* trinickel nitride (Ni₃N) (Pm-3m, No. 221): PBEsol+DMFT at 600 K with a fixed double counting, paramagnetic energy gap from paramagnetic DMFT 0.0 eV, ratio of the DMFT effective mass to the band mass 2.17, linear specific-heat coefficient γ (DMFT, per f.u.) 24.3 mJ/(mol K²), largest instantaneous local magnetic moment along one axis from DMFT 1.09 μB, largest dynamically screened local magnetic moment along a single axis in the paramagnetic phase (DMFT) 0.36 μB [experiment: Ni3N (P6322): band gap = 0 eV (metallic, no gap)]
* HfTi₃Fe₂Pd₃Sn₄ (P4₂mc, No. 105), double counting: fixed, bands: r2scan, kelvin: 600: r²SCAN+DMFT at 600 K with a fixed double counting, paramagnetic energy gap from paramagnetic DMFT 0.0 eV, largest dynamically screened local magnetic moment along a single axis in the paramagnetic phase (DMFT) 0.76 μB
* Ca₄Lu₂Mn₃Al₉ (C2, No. 5), double counting: fixed, bands: pbesol, kelvin: 600: PBEsol+DMFT at 600 K with a fixed double counting, paramagnetic energy gap from paramagnetic DMFT 0.0 eV, largest dynamically screened local magnetic moment along a single axis in the paramagnetic phase (DMFT) 3.50 μB, largest instantaneous local magnetic moment along one axis from DMFT 3.64 μB
* La3FeInS7 (P63), double counting: following, kelvin: 600: PBEsol+DMFT at 600 K, paramagnetic energy gap from paramagnetic DMFT 1.3 eV, largest dynamically screened local magnetic moment along a single axis in the paramagnetic phase (DMFT) 3.80 μB, largest instantaneous local magnetic moment along one axis from DMFT 3.80 μB